C8H18N2O12Se2V2 (space group P-1) by r2SCAN+U+rVV10 -> average spin moment per V atom including induced moments 1 Bohr magnetons